Q: What does r2SCAN+rVV10 give for rhombohedral NaPaTe2 (sodium protactinium telluride) (R-3m)?
A: The energy above hull is 17 meV/atom, the cohesive energy is 4.31 eV/atom, the states at Fermi level is 0.39 per eV per atom, the unenhanced Sommerfeld coefficient is 3.64 mJ/(mol K²), the density is 6.75 g/cm³ and the formation energy with spin-orbit coupling is -1.054 eV/atom.

Task: estimate the DFT (r2SCAN) result for CaRhAsO6 (P-31c).
Answer: energy above hull 92 meV/atom, cohesive energy 4.67 eV/atom, states at Fermi level 0.16 per eV per atom, unenhanced Sommerfeld coefficient 3.33 mJ/(mol K²) and density 4.78 g/cm³

Q: What does PBEsol+DMFT give for orthorhombic Ta-Nb-Ir compound Ta2Nb2Ir5 (Immm)?
A: The electronic heat capacity coefficient γ is 11.385 mJ/(mol K²).

Task: estimate the DFT (r2SCAN) result for delafossite PdCoO2 (R-3m).
Answer: entropy at 298.15 K 63.72 J/(mol K)

Q: What does DFT (r2SCAN) give for tetragonal NdAg2Ge2 (neodymium silver germanide) (I4/mmm)?
A: The isochoric heat capacity (50 K) is 56.0 J/(mol K), the isochoric heat capacity (100 K) is 95.5 J/(mol K), the isochoric heat capacity (200 K) is 115.5 J/(mol K), the isochoric heat capacity (298 K) is 120.5 J/(mol K), the isochoric heat capacity (600 K) is 123.5 J/(mol K) and the isochoric heat capacity (1000 K) is 124.5 J/(mol K).

Task: estimate the DFT (r2SCAN) result for LaAg2 (Cmcm).
Answer: energy above hull 66 meV/atom, cohesive energy 3.46 eV/atom, states at Fermi level 0.56 per eV per atom, unenhanced Sommerfeld coefficient 3.93 mJ/(mol K²) and density 8.43 g/cm³

Q: What does DFT (r2SCAN) give for rhombohedral HfNbC2 (hafnium niobium carbide) (R-3m)?
A: The energy above hull is 0.0 meV/atom, the cohesive energy is 7.89 eV/atom, the states at Fermi level is 0.31 per eV per atom, the unenhanced Sommerfeld coefficient is 2.92 mJ/(mol K²), the density is 10.38 g/cm³ and the formation energy with spin-orbit coupling is -0.880 eV/atom.

Task: estimate the PBEsol+DMFT result for cubic Mg-Zr-Co compound MgZrCo2 (Fm-3m) (under biaxial strain of +1.5% in the (110) plane).
Answer: electronic heat capacity coefficient γ 4.204 mJ/(mol K²)